* perovskite LaLuO3(100) surface: r2SCAN meta-GGA surface electron affinity at the semilocal level 0.91 eV, surface IE (semilocal DFT) 5.60 eV
* Li2SnTeO6(0001) surface (space group P-31c, No. 163): r2SCAN meta-GGA surface electron affinity at the semilocal level 3.55 eV, surface IE (semilocal DFT) 7.02 eV
* Ga2TeSe2(110) surface (space group I4_1md, No. 109): r2SCAN+rVV10 surface electron affinity at the semilocal level 3.62 eV, surface IE (semilocal DFT) 5.64 eV